Calculated properties

At the DFT (r2SCAN) level, Nb2V3Mn [R-3m] shows a states at the Fermi level of 0.43 per eV per atom.
According to DFT (r2SCAN), SrY2Zn3 [P4/mmm, #123] has a states at the Fermi level of 0.69 per eV per atom.
According to DFT (r2SCAN), CoRhPt [C2/m, #12] has a states at the Fermi level of 0.73 per eV per atom.
According to DFT (r2SCAN), Cu4ZnGe [Cmcm] has a states at the Fermi level of 0.35 per eV per atom.
At the DFT (r2SCAN) level, PdGe2 [Pnnm, #58] shows a states at the Fermi level of 0.34 per eV per atom.
At the DFT (r2SCAN) level, BiU3N4 [P4/mmm, #123] shows a states at the Fermi level of 0.33 per eV per atom.
At the DFT (r2SCAN) level, CaPd2Ga [P63/mmc] shows a states at the Fermi level of 0.39 per eV per atom.
At the DFT (r2SCAN) level, GdNi2Sn2 [P4/nmm, #129] shows a states at the Fermi level of 0.47 per eV per atom.
According to DFT (r2SCAN), Ba4Sr15La [P4/mmm] has a states at the Fermi level of 0.94 per eV per atom.
At the DFT (r2SCAN) level, Ni2Pt [Cmcm] shows a states at the Fermi level of 1.10 per eV per atom.
At the DFT (r2SCAN) level, Ca2YZn4Ge4 [Immm, #71] shows a states at the Fermi level of 0.30 per eV per atom.
According to DFT (r2SCAN), Pd2Au [I4/mmm, #139] has a states at the Fermi level of 1.20 per eV per atom.
According to DFT (r2SCAN), AuSn2 [Pbca, #61] has a states at the Fermi level of 0.32 per eV per atom.
At the DFT (r2SCAN) level, Y2CH2 [P-3m1, #164] shows a states at the Fermi level of 0.055 per eV per atom.
At the DFT (r2SCAN) level, Sr2MgIn4Ga3 [P-4m2, #115] shows a states at the Fermi level of 0.23 per eV per atom.
According to DFT (r2SCAN), Ti5ZnBi3 [P63/mcm, #193] has a states at the Fermi level of 0.49 per eV per atom.
At the DFT (r2SCAN) level, NbV2WMo5 [Cmc21, #36] shows a states at the Fermi level of 0.54 per eV per atom.
At the DFT (r2SCAN) level, ScSe (scandium monoselenide) [P63/mmc, #194] shows a states at the Fermi level of 0.58 per eV per atom.
At the DFT (r2SCAN) level, Nb12Pd3In [Pmmm] shows a states at the Fermi level of 1.24 per eV per atom.
At the DFT (r2SCAN) level, Na2Cu2Se3 [C2/m] shows a states at the Fermi level of 0.53 per eV per atom.
According to DFT (r2SCAN), La4Ir2Au5 [P2/m, #10] has a states at the Fermi level of 0.47 per eV per atom.
According to DFT (r2SCAN), ScZn2Sn2 [Cmcm] has a states at the Fermi level of 0.26 per eV per atom.
At the DFT (r2SCAN) level, Y2MgCoC [P4/mmm, #123] shows a states at the Fermi level of 0.55 per eV per atom.
At the DFT (r2SCAN) level, Sc5HfIn4 [P4/mmm, #123] shows a states at the Fermi level of 0.57 per eV per atom.